DFT results

| compound | space group | method | strongest infrared line wavenumber [cm-1] | highest infrared intensity among the vibrational modes [km/mol] | sum of IR intensities [km/mol] | maximum polar-mode LO frequency ω_LO [cm-1] |
|---|---|---|---|---|---|---|
| Ag2MgS4Sn | P-42m, #111 | r2SCAN meta-GGA | 328 | 1159 | 2118 | 370 |
| CsSe3TmZn | Cmcm, #63 | r²SCAN+rVV10 and r²SCAN | 129 | 308 | 943 | 249 |
| O6SbSrTa | P-31c, #163 | r2SCAN meta-GGA | 462 | 3125 | 7280 | 703 |
| HfFeRuSi | F-43m | r2SCAN meta-GGA | 217 | 2162 | 4340 | 338 |
| Ba4Au2AsP | P2/m | r²SCAN+rVV10 and r²SCAN | 174 | 615 | 2656 | 224 |
| FFeO3Se | P2_1/c, #14 | r²SCAN+U and HSE06 | 580 | 1104 | 4735 | 862 |
| HgO14P4V2 | P-1, #2 | r²SCAN+U and HSE06 | 1019 | 2755 | 19472 | 1311 |
| FeNiSb2Ti2 | R3m, #160 | r2SCAN meta-GGA | 271 | 2834 | 4689 | 338 |
| AsCuK2 | Cmcm, #63 | r²SCAN+rVV10 and r²SCAN | 254 | 85.3 | 400 | 292 |
| ZnMnIn4S8 | Cm | r²SCAN+rVV10 and PBEsol+U | 217 | 577 | 4283 | 392 |
| C2FeO6Sr | P-1, #2 | r²SCAN+U and HSE06 | 1431 | 3106 | 7688 | 1581 |
| BaNiO5Y2 | Immm, #71 | r²SCAN+U and HSE06 | 338 | 1450 | 6697 | 801 |
| C4H7KO6 | Cc, #9 | r²SCAN+rVV10 and r²SCAN | 2129 | 4585 | 15707 | 3510 |
| HfZrSi2O8 | I-4m2 | r2SCAN meta-GGA | 872 | 4948 | 11931 | 1105 |
| Ba3MgTa2O9 | P-3m1 | r2SCAN meta-GGA | 212 | 6434 | 15901 | 813 |
| B4CuO10Tm2 | P2_1/c, #14 | r²SCAN and HSE06 | 1124 | 3659 | 15336 | 1303 |
| CaFe2O12Si4 | C2, #5 | r²SCAN+U and HSE06 | 884 | 2446 | 17089 | 1164 |
| MnN2Sr | P2_1/c, #14 | r²SCAN+U and HSE06 | 628 | 913 | 3865 | 711 |
| As4BeSi2Zn | I-4, #82 | r2SCAN meta-GGA | 476 | 645 | 1783 | 515 |
| GaPd2SbTi2 | I-42d, #122 | r2SCAN meta-GGA | 221 | 783 | 1775 | 272 |
| GeTe4Zr | Cmc2_1, #36 | r²SCAN+rVV10 and r²SCAN | 177 | 251 | 702 | 240 |
| ramanite-(Rb) (RbB5O6(OH)4·2H2O) | - | r²SCAN+rVV10 and r²SCAN | 3042 | 4636 | 26065 | 3551 |
| La4V5Si4O22 | P-1 | r²SCAN+U and HSE06 | 405 | 2334 | 38806 | 1179 |
| CoLa2NiO6 | R-3, #148 | r²SCAN+U and HSE06 | 584 | 1962 | 8519 | 652 |